DFT results

Crystal	Symmetry	Case	Theory	Remark	Result
Pd	Fm-3m	(111) surface, 13.4 Å film	LDA	-	mean density of states in a window of roughly ±0.2 eV centred on EF 2.379 states/eV per atom
C4Zr3	Immm	using the Zr3B4 cell parameters	optB88-vdW	-	mean density of states in a window of roughly ±0.2 eV centred on EF 0.352 states/eV per atom
ScLa2Y	I-4m2	-	PBEsol	doubtful: the average over energy may be far from the value at the Fermi level itself, and can even change the other way	mean density of states in a window of roughly ±0.2 eV centred on EF 1.793 states/eV per atom
Ag3Co6Ru	P3m1	+3.6% [1-100] uniaxial strain	LDA	-	mean density of states in a window of roughly ±0.2 eV centred on EF 0.895 states/eV per atom; spin polarization near the Fermi level -34.55 %; maximum local spin moment 1.632 μB